According to r²SCAN, Sc2CrAlC (space group P4/mmm) has an interband ε2 (0.5 eV) of 26, an interband ε2 (0.75 eV) of 19, an interband ε2 (1 eV) of 28, an interband ε2 (1.25 eV) of 33, an interband ε2 (1.5 eV) of 23 and an interband ε2 (2 eV) of 16.

According to r²SCAN, LaGeF (space group Cmcm) has an interband ε2 (0.5 eV) of 3.7, an interband ε2 (0.75 eV) of 2.0, an interband ε2 (1 eV) of 7.5, an interband ε2 (1.25 eV) of 8.6, an interband ε2 (1.5 eV) of 8.1 and an interband ε2 (2 eV) of 13.

According to r²SCAN, AgGa2 (space group I4/mcm) has an interband ε2 (0.5 eV) of 127, an interband ε2 (0.75 eV) of 72, an interband ε2 (1 eV) of 56, an interband ε2 (1.25 eV) of 47, an interband ε2 (1.5 eV) of 35 and an interband ε2 (2 eV) of 23.

At the r²SCAN level, InHf4N2S (space group P-6m2) shows an interband ε2 (3 eV) of 13 and an interband ε2 (5 eV) of 6.0.

According to r²SCAN, NaBaRh4P4 (space group Cmmm) has an interband ε2 (3 eV) of 10 and an interband ε2 (5 eV) of 5.2.

At the r²SCAN level, Pt6Sn2B (space group C2/m) shows an interband ε2 (3 eV) of 18 and an interband ε2 (5 eV) of 8.2.

At the r²SCAN level, Sc2Rh3Ir3 (space group Pmmm) shows an interband ε2 (0.5 eV) of 39, an interband ε2 (0.75 eV) of 46, an interband ε2 (1 eV) of 79, an interband ε2 (1.25 eV) of 71, an interband ε2 (1.5 eV) of 52 and an interband ε2 (2 eV) of 27.

According to r²SCAN, La5Ru2Pt2 (space group Cmce) has an interband ε2 (3 eV) of 16 and an interband ε2 (5 eV) of 7.3.

According to r²SCAN, Pd2Ge (space group Pnma) has an interband ε2 (0.5 eV) of 31, an interband ε2 (0.75 eV) of 25, an interband ε2 (1 eV) of 25, an interband ε2 (1.25 eV) of 26, an interband ε2 (1.5 eV) of 27 and an interband ε2 (2 eV) of 22.

According to r²SCAN, ScAl2 (space group P63/mmc) has an interband ε2 (3 eV) of 19 and an interband ε2 (5 eV) of 9.6.

At the r²SCAN level, La3Ni2Si7 (space group Cmmm) shows an interband ε2 (0.5 eV) of 59, an interband ε2 (0.75 eV) of 40, an interband ε2 (1 eV) of 34, an interband ε2 (1.25 eV) of 35, an interband ε2 (1.5 eV) of 32 and an interband ε2 (2 eV) of 23.

According to r2SCAN+rVV10, NaCl-type TmSb has an interband ε2 (3 eV) of 11 and an interband ε2 (5 eV) of 13.

At the r²SCAN level, ScMnFeSi2 (space group I-4m2) shows an interband ε2 (3 eV) of 12 and an interband ε2 (5 eV) of 9.5.

At the r²SCAN level, CaPtGe2 (space group Cmcm) shows an interband ε2 (0.5 eV) of 46, an interband ε2 (0.75 eV) of 29, an interband ε2 (1 eV) of 22, an interband ε2 (1.25 eV) of 18, an interband ε2 (1.5 eV) of 12 and an interband ε2 (2 eV) of 9.0.

According to r²SCAN, Nb4Ru5Ir (space group P-1) has an interband ε2 (3 eV) of 32 and an interband ε2 (5 eV) of 14.

According to r²SCAN, TiNi6Zn (space group P4/mmm) has an interband ε2 (0.5 eV) of 28, an interband ε2 (0.75 eV) of 49, an interband ε2 (1 eV) of 46, an interband ε2 (1.25 eV) of 52, an interband ε2 (1.5 eV) of 57 and an interband ε2 (2 eV) of 37.

At the r²SCAN level, ordered Zr0.2Ti0.8Fe (space group P4/mmm) shows an interband ε2 (3 eV) of 19 and an interband ε2 (5 eV) of 8.8.

At the r²SCAN level, Zr3Ni6Ga2 (space group Im-3m) shows an interband ε2 (0.5 eV) of 100, an interband ε2 (0.75 eV) of 61, an interband ε2 (1 eV) of 41, an interband ε2 (1.25 eV) of 25, an interband ε2 (1.5 eV) of 30 and an interband ε2 (2 eV) of 29.

According to r²SCAN, Ni5AuZn4 (space group P4/mmm) has an interband ε2 (3 eV) of 6.8 and an interband ε2 (5 eV) of 6.7.

According to r²SCAN, Pd2Au8Zn (space group C2/m) has an interband ε2 (3 eV) of 8.5 and an interband ε2 (5 eV) of 5.1.

At the r²SCAN level, RhPd2Al3 (space group P4/mmm) shows an interband ε2 (3 eV) of 6.7 and an interband ε2 (5 eV) of 5.3.

According to r²SCAN, BaSr2Mg2 (space group P4/mbm) has an interband ε2 (3 eV) of 5.9 and an interband ε2 (5 eV) of 1.8.

At the r²SCAN level, Ca8NiAu2 (space group C2/m) shows an interband ε2 (0.5 eV) of 69, an interband ε2 (0.75 eV) of 43, an interband ε2 (1 eV) of 27, an interband ε2 (1.25 eV) of 19, an interband ε2 (1.5 eV) of 15 and an interband ε2 (2 eV) of 8.0.

According to r2SCAN+rVV10, Sc3HfSb4 (space group Cmmm) has an interband ε2 (0.5 eV) of 8.9, an interband ε2 (0.75 eV) of 11, an interband ε2 (1 eV) of 10, an interband ε2 (1.25 eV) of 11, an interband ε2 (1.5 eV) of 12 and an interband ε2 (2 eV) of 14.

At the r²SCAN level, TaNb6Bi (space group Pm-3) shows an interband ε2 (3 eV) of 19 and an interband ε2 (5 eV) of 11.

According to r²SCAN, Ba3Pd3Au2 (space group Cmcm) has an interband ε2 (3 eV) of 9.7 and an interband ε2 (5 eV) of 4.2.

According to r2SCAN+rVV10, Sn5PSe4 (space group I4/mmm) has an interband ε2 (0.5 eV) of 22, an interband ε2 (0.75 eV) of 22, an interband ε2 (1 eV) of 16, an interband ε2 (1.25 eV) of 19, an interband ε2 (1.5 eV) of 25 and an interband ε2 (2 eV) of 42.

According to r²SCAN, Y6Pt2In (space group Immm) has an interband ε2 (0.5 eV) of 58, an interband ε2 (0.75 eV) of 38, an interband ε2 (1 eV) of 40, an interband ε2 (1.25 eV) of 33, an interband ε2 (1.5 eV) of 25 and an interband ε2 (2 eV) of 16.

According to r²SCAN, Y2Ni2In3 (space group C2/m) has an interband ε2 (0.5 eV) of 64, an interband ε2 (0.75 eV) of 47, an interband ε2 (1 eV) of 33, an interband ε2 (1.25 eV) of 25, an interband ε2 (1.5 eV) of 19 and an interband ε2 (2 eV) of 19.

According to r²SCAN, Sc2Ni3Al (space group P63/mmc) has an interband ε2 (0.5 eV) of 50, an interband ε2 (0.75 eV) of 45, an interband ε2 (1 eV) of 34, an interband ε2 (1.25 eV) of 38, an interband ε2 (1.5 eV) of 28 and an interband ε2 (2 eV) of 24.

At the r²SCAN level, Sc4Ge3 (space group I-43d) shows an interband ε2 (3 eV) of 14 and an interband ε2 (5 eV) of 7.5.

At the r²SCAN level, Ca2InSi (space group Amm2) shows an interband ε2 (0.5 eV) of 1.8, an interband ε2 (0.75 eV) of 3.5, an interband ε2 (1 eV) of 8.8, an interband ε2 (1.25 eV) of 7.8, an interband ε2 (1.5 eV) of 12 and an interband ε2 (2 eV) of 20.